{"formula": "intermetallic Ba2Ag3Ga", "sg": "Pmm2", "xc": "DFT (r2SCAN)", "softest optical mode frequency at q = 0 (negative if unstable) [1/cm]": 60.15}
{"formula": "TaBO4", "sg": "I41/a", "case": "interstitial F (F_i)", "xc": "r²SCAN, against HSE06's band edges", "position of the defect's donor level below E_CBM [eV]": 1.76, "acceptor charge transition level referenced to the VBM [eV]": 2.95, "energy separation between the deepest defect level and the nearest band edge [eV]": 1.76}